First-principles data

According to DFT (PBEsol), L12 SnPd<sub>3</sub> has a volume of the unit cell of 62.79 Å³, a number of formula units Z of 1 and a volume per atom of 15.70 Å³. According to DFT (PBEsol), Fe<sub>6</sub>Pt<sub>4</sub>NiPd (space group #139) has a volume of the unit cell of 311.8 Å³ and a number of atoms in the cell of 24. At the MACE-MPA-0 (machine-learned potential) level, Li<sub>2</sub>HfMoO<sub>6</sub> (space group #5) shows a volume of the unit cell of 255.2 Å³, a number of atoms in the cell of 20 and a volume per atom of 12.76 Å³. At the DFT (PBEsol) level, Y<sub>2</sub>S<sub>2</sub>Se (space group #71) shows a volume of the unit cell of 267.1 Å³, a number of atoms in the cell of 10 and a volume per atom of 26.71 Å³. At the HSE12s level, CsCdBi (space group #129) shows a volume of the unit cell (6 atoms) of 237.2 Å³ and a volume per atom of 39.54 Å³. According to PET-OMat-S (machine-learned potential), NiFe<sub>2</sub> (space group #225) has a volume of the unit cell (Z = 4) of 162.1 Å³. At the DFT (r2SCAN) level, scandium carbodiimide (Sc<sub>2</sub>(CN<sub>2</sub>)<sub>3</sub>) (space group #193) shows a volume of the unit cell (Z = 2) of 304.9 Å³ and a volume per atom of 13.86 Å³. According to SevenNet-0 (machine-learned potential), BaCaZr<sub>2</sub>O<sub>6</sub> (space group #38) has a volume of the unit cell of 297.2 Å³, a number of formula units Z of 2 and a volume per atom of 14.86 Å³. At the DFT (r2SCAN) level, CaCoCrVSe<sub>6</sub> (space group #5) shows a volume of the unit cell (20 atoms) of 457.8 Å³. According to PET-OMat-S (machine-learned potential), rock salt hafnium nitride has a volume of the unit cell (Z = 4) of 93.20 Å³ and a volume per atom of 11.65 Å³. At the DFT (r2SCAN) level, MnNiSn (space group P63/mmc) shows a volume of the unit cell of 91.59 Å³ and a number of formula units Z of 2. According to DFT (r2SCAN), ZrTa<sub>4</sub>Ru<sub>5</sub> (space group #123) has a volume of the unit cell (Z = 1) of 161.4 Å³. According to DFT (r2SCAN), Sc<sub>2</sub>Fe<sub>3</sub>Si<sub>3</sub> (space group #129) has a volume of the unit cell of 232.6 Å³ and a number of atoms in the cell of 16. According to PET-MAD-S 1.6 (machine-learned potential), ZrSi<sub>5</sub>Ge<sub>6</sub> (space group #156) has a volume of the unit cell (Z = 1) of 269.8 Å³. According to DFT (PBEsol), BeZnSi<sub>2</sub>As<sub>4</sub> (space group #82) has a volume of the unit cell (16 atoms) of 321.5 Å³ and a volume per atom of 20.10 Å³. At the DFT (r2SCAN) level, Na<sub>2</sub>BaSiO<sub>4</sub> (space group #121) shows a volume of the unit cell (Z = 2) of 225.0 Å³. According to r2SCAN+rVV10, YSc<sub>2</sub>Se<sub>3</sub>Cl<sub>3</sub> (space group #59) has a volume of the unit cell of 469.3 Å³ and a number of formula units Z of 2. According to DFT (r2SCAN), NbRhP (space group Pnma) has a volume of the unit cell (Z = 4) of 170.2 Å³. According to PET-OMat-S (machine-learned potential), BeZnSnPbSb<sub>4</sub> (space group #82) has a volume of the unit cell (16 atoms) of 500.6 Å³. At the DFT (r2SCAN) level, ThCoC<sub>2</sub> (space group #38) shows a volume of the unit cell (Z = 2) of 105.0 Å³. According to DFT (LDA), carbon disulfide (CS<sub>2</sub>) (space group #60) has a volume of the unit cell of 269.5 Å³ and a number of formula units Z of 4. At the SCAN+rVV10 level, SnB<sub>2</sub>O<sub>3</sub>F<sub>2</sub> (space group #157) shows a volume of the unit cell (8 atoms) of 81.10 Å³. According to vdW-DF-C09, rhombohedral chromium(III) chloride (space group #148) has a volume of the unit cell (hexagonal axes, Z = 6) of 501.1 Å³. At the DFT (r2SCAN) level, ZrPtIn (space group #189) shows a volume of the unit cell of 176.0 Å³ and a number of formula units Z of 3. According to PET-OMAD-S (machine-learned potential), Pd<sub>2</sub>AgCu<sub>3</sub> (space group #123) has a volume of the unit cell (6 atoms) of 79.80 Å³ and a volume per atom of 13.30 Å³. According to r2SCANh, Rb2CoTe3O12 (space group R-3m) has a volume of the unit cell (hexagonal axes) of 735.5 Å³ and a number of formula units Z of 3. According to DFT (r2SCAN), ScMg<sub>2</sub>Au<sub>4</sub>Al (space group #166) has a volume of the unit cell (hexagonal axes) of 421.2 Å³, a number of formula units Z of 3 and a volume per atom of 17.55 Å³. According to DFT (r2SCAN), Sr<sub>3</sub>RhO<sub>5</sub> (space group #11) has a volume of the unit cell of 267.7 Å³ and a number of atoms in the cell of 18. According to DFT (r2SCAN), L12 ScGa<sub>3</sub> has a volume of the unit cell of 67.56 Å³ and a number of formula units Z of 1. According to MACE-MPA-0 (machine-learned potential), TiMo (space group #166) has a volume of the unit cell (hexagonal axes) of 96.32 Å³ and a number of atoms in the cell of 6. At the PBE+D3(BJ) level, W<sub>5</sub>S<sub>6</sub>Se<sub>4</sub> (space group #8) shows a volume of the unit cell of 551.5 Å³ and a number of atoms in the cell of 30. At the SevenNet-0 (machine-learned potential) level, Cs<sub>3</sub>PSe<sub>3</sub> (space group #160) shows a volume of the unit cell (hexagonal axes, Z = 3) of 865.7 Å³.